Computed values

PBEsol + spin-orbit coupling run on BaPt2Al5 in Immm finished: root mean square Fermi speed = 0.67 ×10⁶ m/s, coupling weighted logarithmic mean phonon energy = 15 meV, coupling weighted root mean square phonon energy = 20 meV, lambda times mean square phonon energy = 170 meV², phonon energy below which half of lambda lies = 15 meV, highest phonon energy = 57 meV